RhZn (Pm-3m, #221)
functional: DFT-HSE06
DOS near E_F (about ±0.2 eV): 0.371 states/eV per atom
mean Fermi velocity ⟨v_F⟩: 9.140 10⁵ m/s

CaLaPd5Sb2 (P4/mmm)
functional: DFT-r2SCAN
absorptive part of the interband relative permittivity at 0.5 eV: 48
absorptive part of the interband relative permittivity at 0.75 eV: 38
absorptive part of the interband relative permittivity at 1 eV: 39
absorptive part of the interband relative permittivity at 1.25 eV: 33
absorptive part of the interband relative permittivity at 1.5 eV: 20
absorptive part of the interband relative permittivity at 2 eV: 13